Computed values

When a (211)-oriented Y2Pd2O7 surface in Fd-3m, No. 227 is calculated with r2SCAN (remark: may be polar), the surface energy is 2.10 J/m².